CuInY (P-62m) | PBE | cell volume V (Z = 3) 191.9 Å³
Ge3SSe2Te3 (P3m1) | rev-vdW-DF2 | unit cell volume (Z = 1) 219.7 Å³
As3Ga5PSb (R3m) | r2SCAN | unit cell volume (hexagonal axes) 702.1 Å³ | number of formula units Z 3
C2GeSi7 (R3m) | HSE06 | volume of the unit cell (hexagonal axes, 30 atoms) 489.0 Å³ | volume per atom 16.30 Å³
VMoO5 (P4/n) | PBEsol (remark: doubtful) | volume of the conventional unit cell 190.2 Å³ | number of atoms in the cell 14
KCaHfSbO6 (F-43m) | r2SCAN | volume of the unit cell (40 atoms) 520.0 Å³
AgRbS4Y2 (P-6m2) | HSE06 | conventional cell volume (8 atoms) 196.6 Å³
AsNiTe (Pmn21) | PBEsol | unit-cell volume 113.2 Å³ | number of formula units Z 2
LuNi7O12 (Im-3) | CHGNet 0.3.0 (machine-learned potential) | unit cell volume 382.6 Å³ | number of formula units Z 2
BaY2CuO5 (Pnma) | r²SCAN0 | unit cell volume 485.6 Å³ | number of formula units Z 4
AlAs3Ga2InP (Cm) | PBEsol | conventional cell volume 373.2 Å³ | number of atoms in the cell 16
Au3YZr2 (P4/mmm) | PET-OMAD-S (machine-learned potential) | cell volume V 121.9 Å³ | number of atoms in the cell 6 | volume per atom 20.31 Å³
IrLaSr2Y (P4/mmm) | PBEsol | unit cell volume (Z = 1) 186.2 Å³
ReCoGe (P63/mmc) | r2SCAN | volume of the unit cell 76.82 Å³ | number of atoms in the cell 6
Cu2GeS3 (copper germanium sulphide) (Imm2) | MACE-MPA-0 (machine-learned potential) | cell volume 224.0 Å³ | number of formula units Z 2
Cr5NiO9 (P-3) | r²SCAN+U | volume of the unit cell 290.1 Å³ | number of atoms in the cell 30 | volume per atom 9.670 Å³